Computed values

Calculations on hexagonal WS2(0001)/rhombohedral Al2O3(0001), fit 2 with r2SCAN+rVV10 yield a work of separation (WoS) of 0.457 J m-2, a shortest nearest-neighbor distance across the interface of 2.67 Å and an interfacial dipole of -0.467 eV.
With r2SCAN+rVV10, we obtain for hexagonal TaSi2(10-10)/cubic ZnS(110) (remark: this method failed a lab check: work of separation) a work of separation (WoS) of 1.53 J m-2.
Calculations on R-3m RbHoS2(10-14) on Fm-3m Rb2Se(110) with r2SCAN+rVV10 yield a work of separation (WoS) of 0.361 J m-2, a shortest nearest-neighbor distance across the interface of 2.90 Å and an interfacial dipole of 0.287 eV.
With r2SCAN+rVV10, we obtain for cubic Ar(100)/tetragonal ZnP2(001) a work of separation (WoS) of 0.152 J m-2, a shortest nearest-neighbor distance across the interface of 3.18 Å and an interfacial dipole of -0.337 eV.
Calculations on P63/mmc V2AlC(10-10) on P3m1 CuScS2(11-20) with r2SCAN+rVV10 (remark: this method failed a lab check: work of separation) yield a work of separation (WoS) of 1.19 J m-2.
Calculations on hexagonal Ti2GaN(0001)/rhombohedral CaPdF6(01-12) with r2SCAN+rVV10 (remark: this method failed a lab check: work of separation) yield a work of separation (WoS) of 7.59 J m-2.
Calculations on cubic Cr3Si(100)/cubic ZnSe2(100) with r2SCAN+rVV10 (remark: this method failed a lab check: work of separation) yield a work of separation (WoS) of 3.22 J m-2.
With r2SCAN+rVV10, we obtain for TiSi2(010) (Fddd)/cubic YPt3(111) a work of separation (WoS) of 3.78 J m-2, a shortest nearest-neighbor distance across the interface of 2.31 Å and a Φ(TiSi2) − Φ(YPt3) of 0.22 eV.
With r2SCAN+rVV10, we obtain for cubic InAs(110)/orthorhombic GaO2H(100) a work of separation (WoS) of 0.633 J m-2, a shortest nearest-neighbor distance across the interface of 2.30 Å and an interfacial dipole of -0.109 eV.
Calculations on P-31m Li2ZrF6(10-10) on R-3c AlF3(11-20), fit 3 with r2SCAN+rVV10 yield a work of separation (WoS) of 0.794 J m-2, a shortest nearest-neighbor distance across the interface of 1.77 Å and an interfacial dipole of -2.82 eV.
With r2SCAN+rVV10, we obtain for tetragonal Ta5Si3(110)/cubic C(110) (remark: this method failed a lab check: work of separation) a work of separation (WoS) of 5.40 J m-2.
With r2SCAN+rVV10, we obtain for P-62m Pt2Ge(11-21) on P63/mmc Ti3Al(0001) a work of separation (WoS) of 4.61 J m-2, a shortest nearest-neighbor distance across the interface of 2.48 Å and a Φ(Pt2Ge) − Φ(Ti3Al) of 0.92 eV.
With r2SCAN+rVV10, we obtain for monoclinic Ga4GeO8(20-1)/orthorhombic MgB4(100) a work of separation (WoS) of 0.91 J m-2, a shortest nearest-neighbor distance across the interface of 1.97 Å and an interfacial dipole of 1.25 eV.
With r2SCAN+rVV10, we obtain for trigonal MgBr2(0001)/rhombohedral Ba3V2O8(0001) a work of separation (WoS) of 0.215 J m-2, a shortest nearest-neighbor distance across the interface of 3.47 Å and an interfacial dipole of 0.118 eV.
Calculations on P4/mbm KAlF4(001) on Pa-3 MgTe2(100) with r2SCAN+rVV10 yield a work of separation (WoS) of 0.12 J m-2, a shortest nearest-neighbor distance across the interface of 3.65 Å and an interfacial dipole of -0.01 eV.
Calculations on cubic CdS(110)/trigonal SiO2(01-11) with r2SCAN+rVV10 yield a work of separation (WoS) of 0.376 J m-2, a shortest nearest-neighbor distance across the interface of 2.11 Å and an interfacial dipole of 0.0357 eV.